Crystal; Space group; Method; Result
R8 Si; R-3; GFN1-xTB (tight binding); "unit cell volume (hexagonal axes, 24 atoms) 477.3 Å³; volume per atom 19.89 Å³"
K6F4BrCl; C2/m; DFT (r2SCAN); "unit cell volume (24 atoms) 589.2 Å³; volume per atom 24.55 Å³"
Nb4N5; P-3m1; DFT (r2SCAN); "unit cell volume 94.77 Å³; number of atoms in the cell 9; volume per atom 10.53 Å³"
AuSH; Aem2; r2SCAN+rVV10; unit cell volume (Z = 4) 214.1 Å³
Al2B2N3Sb; Pmm2; rev-vdW-DF2; "unit cell volume 105.5 Å³; number of atoms in the cell 8"
HfRu2Sb; P4/mmm; DFT (PBEsol); "unit cell volume (4 atoms) 65.46 Å³; volume per atom 16.37 Å³"
Sb2Ti4O11; C2/m; CAM-B3LYP; unit cell volume (34 atoms) 410.3 Å³
Sr6Cd2As2S5; R-3m; r2SCAN+rVV10; "unit cell volume (hexagonal axes) 1202 Å³; number of formula units Z 3"